Calculated properties

Compound	Symmetry	Method	Volume [Å³/atom]
KBiIn2Cl6	R3	r2SCAN+rVV10	31.1
Nb2Fe3Co	P63/mmc	DFT (PBEsol)	12.4
Hf$_{2}$Pt$_{3}$In$_{2}$	#139	DFT (r2SCAN)	19.5
InGa$_{4}$PAs$_{4}$	#160	DFT (PBEsol)	23.2